First-principles data

compound  space group  system  functional  remark  theoretical bandgap [eV]
KFeSe2  C2/c  -0.75% biaxial strain in the (001) plane  HSE06  doubtful: the k-points may have missed a band edge, or a crossing of bands  2.01
K2NaYF6  P21/c, no. 14  -  HSE06  -  9.15